HSE06+SOC predicts that electron transport in BaSrHf2O6 (I-42m, No. 121) has a Seebeck coefficient at 300 K (doping 1e+18 per cm³) of -476 μV/K, a Seebeck coefficient at 300 K (doping 1e+19 per cm³) of -284 μV/K, a Seebeck coefficient at 300 K (doping 1e+20 per cm³) of -127 μV/K and a Seebeck coefficient at 300 K (doping 1e+21 per cm³) of -43 μV/K. HSE06+SOC gives the junction between CdS1−xSex (x = 0.5625) and ZnxMg1−xSe (x = 0.125), strained to GaSb (001) an electron barrier from the first layer into the second of 1.087 eV, a hole barrier from the first layer into the second of 0.417 eV, a theoretical first layer's gap of 1.574 eV and a theoretical second layer's gap of 3.078 eV. r2SCAN with HSE06 band edges gives a lithium-on-zinc antisite in wurtz-kesterite Li2ZnSnSe4 a transition level above valence band (0/-1) of 0.53 eV and a transition level below conduction band (0/-1) of 2.04 eV. r²SCAN predicts that SrMnOSe (P21/m) has a distance to the next valence band of its spin of 0.00 eV. r2SCAN+rVV10 predicts that YMnBr (P-3m1, No. 164) has an energy of formation of -1.0 eV per atom. HSE06 predicts that Ag2AlCr2S6 (C2/m, No. 12) has a theoretical band gap of 0.3 eV. r2SCAN+U gives Li3Fe(BO3)2 (P-1, No. 2) an energy above hull of 30 meV/atom and a density of 2.73 g/cm³. r²SCAN gives the (100) surface of CaRhSi2 (Cmcm) a surface energy of 1.2 J/m². r²SCAN gives Ni3Pd3Pt2 (Immm, No. 71) a sizes of spin moments (with spin-orbit coupling, Ni) of 1.04 μB, a sizes of spin moments (with spin-orbit coupling, Pd) of 0.33 μB, a sizes of spin moments (with spin-orbit coupling, Pt) of 0.32 μB and a net spin moment (with spin-orbit coupling) of 4.45 μB per formula unit. r2SCAN+rVV10 gives Cd4S2SeTe (I-42m) a hole mass (harmonic mean over directions) of 0.269 m_e. r²SCAN predicts that DyZn (Pm-3m, No. 221) has an energy of formation of -0.4 eV per atom. r2SCAN+rVV10 gives Fm-3m ZrO2(110) on Im-3m W(110) (remark: an idealized interface; this method failed its lab check) an inverse interface capacitance with frozen ions of -1.7 m²/F and an added equivalent oxide thickness with frozen ions of -0.6 Å. r2SCAN with HSE06 band edges predicts that lithium at the calcium position in K2Ca6Si4O15 (P2/c, No. 13) (crystallographic site 2e, x/a = 0, y/b = 0.7, z/c = 0.25) (remark: further charges may be stable) has a zero phonon line (electron capture at charge 0) of 5.19 eV, a relaxation energy (electron capture at charge 0) of 1.23 eV, a mean phonon energy (electron capture at charge 0) of 70 meV, a lower bound on the Huang Rhys factor (electron capture at charge 0) of 17.6, a classical barrier to nonradiative capture (electron capture at charge 0) of 3.20 eV and an emission peak if radiative (electron capture at charge 0) of 3.96 eV. r²SCAN predicts that La2Co5Ga2 (R-3m) has a shear modulus of 36 GPa and a Young's modulus of 96 GPa. r²SCAN predicts that 119Sn Mössbauer spectroscopy of Sr2Cu3SnGe4 (P-4m2, No. 115) has an isomer shift against CaSnO3 or SnO2 (Sn) of 1.86 mm/s, a quadrupole splitting (Sn) of 0.71 mm/s, a field gradient Vzz (Sn) of -8.52 ×10²¹ V/m² and a field gradient's asymmetry (Sn) of 0.00. PBEsol gives Mg6GeO8 (Fm-3m, No. 225) a mean electronic relative permittivity of 3.229, a long-wavelength refractive index (mean over directions) of 1.797 and a birefringence (extraordinary less ordinary index) of 0.000.